Computed values

formula & symmetry & system & functional & remark & result \\
\hline
CaScNi3Si4 & Amm2 & - & r²SCAN & - & net magnetic moment 0.0 μB/atom \\
cubic RbBaAlF$_{6}$ & No. 216 & - & HSE06 & - & calculated least direct gap 10.10 eV \\
rhombohedral Fr$_{2}$CsTe$_{2}$ & No. 166 & - & HSE06 & - & calculated least direct gap 2.05 eV \\
cubic Hg$_{3}$Te$_{2}$Br$_{2}$ & No. 199 & - & r2SCAN+rVV10 & - & net magnetic moment 0.0 μB/atom \\
antifluorite Rb2Se & Fm-3m & - & GGA-PBEsol & doubtful & hole mass (harmonic mean over directions) 2.358 m_e \\
tetragonal NbRuNiAl & No. 99 & - & GGA-PBEsol & - & formation energy -0.4 eV/atom \\
BaAl2Si2 & Pnma & - & r²SCAN & - & density 3.51 g/cm³; energy above competing phases -88 meV/atom; cohesive energy 4.08 eV/atom; states at Fermi level 0.07 per eV per atom \\
CuAu-ordered GaAlAs$_{2}$ & - & - & GFN1-xTB (tight binding) & - & volume 23 Å³/atom \\
BaPb2V2O8 & R-3m & - & r²SCAN & - & density 6.72 g/cm³; cohesive energy 5.48 eV/atom \\
tetragonal Zr$_{2}$Ti$_{3}$N$_{5}$ & No. 139 & -1.5% isotropic strain within the (001) plane & PET-MAD-S 1.6 (machine-learned potential) & - & volume 10 Å³/atom \\
cubic ThRhSb & No. 216 & - & r2SCAN+rVV10 & - & density 10.18 g/cm³; energy above competing phases -100 meV/atom; cohesive energy 6.15 eV/atom \\
tetragonal LiBeSb & No. 129 & - & GGA-PBEsol & - & calculated band gap 0.6 eV \\